DFT results

crystal  symmetry  method  result
B2 RuAl  Pm-3m  PBEsol  unit-cell volume (Z = 1) 26.35 Å³; volume per atom 13.18 Å³
Rb2CdSiO4  C222_1  r2SCAN  unit-cell volume (Z = 16) 2100 Å³; volume per atom 16.41 Å³
ZnO  F-43m  mBEEF  unit-cell volume (Z = 4) 96.76 Å³
GaAlP2  Ima2  GFN1-xTB (tight binding)  unit-cell volume (32 atoms) 701.1 Å³
RbLiS  P4/nmm  r2SCAN  unit-cell volume (6 atoms) 141.4 Å³
Ga4SnSe7  Pc  r2SCAN  unit-cell volume (24 atoms) 650.2 Å³
Ta2NbPd6Al3  Cmmm  HISS+SOC  unit-cell volume (Z = 2) 359.0 Å³
AgAlGeTe4  I-4  r2SCAN  unit-cell volume (Z = 2) 444.5 Å³; volume per atom 31.75 Å³